formula	symmetry	system	theory	computed band gap [eV]
zirconium vanadium carbide ZrVC	P21/m	on the lattice of NbVC	HSE06	0.00
Cu2PdAuSn2 intermetallic	I4mm	1 + 1 superlattice	LDA (VWN)	0.00
ordered In0.5Al0.5P0.75As0.25	R3m	+1.5% biaxial strain in the (0001) plane	HSE06	1.61
cadmium gallium tin arsenide CdGa2SnAs4	I-42m	-	PBE0-1/3	1.72